At the r2SCAN+rVV10 level, La2NI3 (C2/m) shows a high-frequency edge of the phonon DOS of 516 1/cm, a highest long-wavelength LO phonon frequency ωLO of 516 1/cm, a mean phonon frequency of 141 1/cm, a ΘD from the first moment of the phonon DOS of 271 K, a largest gap in the phonon spectrum of 0 1/cm and a zero-point energy of 26.3 meV per atom.

At the r2SCAN+rVV10 level, Tl2TeI6 (P21/c) shows a high-frequency edge of the phonon DOS of 170 1/cm, a highest long-wavelength LO phonon frequency ωLO of 170 1/cm, a mean phonon frequency of 66 1/cm, a ΘD from the first moment of the phonon DOS of 127 K, a largest gap in the phonon spectrum of 27 1/cm and a zero-point energy of 12.3 meV per atom.